First-principles data

Calculations on VNiSi2 in P2_1 with r²SCAN yield a total magnetic moment of 0.00 μB/formula unit. Calculations on TiCo4Ni in F-43m with PBEsol (remark: another spin order may be lower) yield a total magnetic moment of 5.25 μB/formula unit. Calculations on Ti5Pd2C4 in R-3m with r²SCAN yield a total magnetic moment of 0.00 μB/formula unit. Calculations on Sc6N5 in C2/m with r2SCAN+rVV10 yield a total magnetic moment of 0.00 μB/formula unit. Calculations on copper(I) iodide (CuI) in C2/m with vdW-DF-cx yield a total magnetic moment of 0.00 μB/formula unit. With r2SCAN+rVV10, we obtain for Cu2ZnSiTeS3 in P1 a total magnetic moment of 0.00 μB/formula unit. Calculations on Ag2MnGeTe4 in I-42m with PBE (remark: not the ground state) yield a total magnetic moment of 4.72 μB/formula unit. Calculations on La3CuGeS7 in P6_3 with HSE06 yield a total magnetic moment of 0.00 μB/formula unit. With r²SCAN, we obtain for YCo2GaC in Cmcm a total magnetic moment of 0.00 μB/formula unit. With r²SCAN, we obtain for ZrPd3 in R-3m a total magnetic moment of 0.00 μB/formula unit. With r2SCAN+rVV10, we obtain for K3U2Se6 in R-3c (remark: the magnetic order is undecided) a total magnetic moment of 3.00 μB/formula unit. With HSE06, we obtain for CaCoNi3O8 in R-3m (remark: another spin order may be lower) a total magnetic moment of 1.00 μB/formula unit. Calculations on RbGd2H2S2 in P6_3/mmc with r²SCAN (remark: the magnetic order is undecided) yield a total magnetic moment of 14.76 μB/formula unit. Calculations on MgCu2F6 in P-31m with mTASK (remark: another spin order may be lower) yield a total magnetic moment of 2.00 μB/formula unit. With r2SCAN+rVV10, we obtain for C5H4CoNO3P in P21/c a total magnetic moment of 1.5 μB/formula unit. Calculations on Lu12Zr11PO41N in Cm with HSEsol yield a total magnetic moment of 0.00 μB/formula unit. Calculations on Fe2Co3Ni3 in P-4m2 with r²SCAN (remark: another spin order may be lower) yield a total magnetic moment of 13.08 μB/formula unit. Calculations on LaAgZnAs2 in P3m1 with r2SCAN+rVV10 yield a total magnetic moment of 0.00 μB/formula unit. Calculations on Sr2ZnO3 in Immm with PBEsol yield a total magnetic moment of 0.00 μB/formula unit. Calculations on Ca5Al5Sn in P-6m2 with r²SCAN yield a total magnetic moment of 0.00 μB/formula unit. Calculations on ZnGaPS in R3m with r²SCAN yield a total magnetic moment of 0.00 μB/formula unit. Calculations on Ca2Ga2O5 in Ima2 with r2SCANh yield a total magnetic moment of 0.00 μB/formula unit. Calculations on NaCePd2In4 in Amm2 with r²SCAN yield a total magnetic moment of 1.1 μB/formula unit. With r2SCAN+U, we obtain for TlBaMoF6 in P-31c a total magnetic moment of 3.00 μB/formula unit. Calculations on MnGa3 in P4_2/mnm with MVS (remark: other calculations of this phase find no net moment) yield a total magnetic moment of 1.01 μB/formula unit. With r²SCAN, we obtain for Y3MgGa in Cmcm a total magnetic moment of 0.00 μB/formula unit. With r²SCAN, we obtain for Ti4CoIn3 in P4/mmm a total magnetic moment of 1.00 μB/formula unit. With r²SCAN, we obtain for Ag4Cd2Al3 in R3m a total magnetic moment of 0.00 μB/formula unit. With r²SCAN, we obtain for Fe6RhIr in P4/mmm a total magnetic moment of 19.16 μB/formula unit. With r2SCAN+U, we obtain for Mg5VO6 in C2/m a total magnetic moment of 0.00 μB/formula unit. Calculations on Ti3NbAl2C2 in P3m1 with r²SCAN yield a total magnetic moment of 0.00 μB/formula unit. Calculations on CdI2-type manganese dioxide with LDA yield a total magnetic moment of 3.0 μB/formula unit.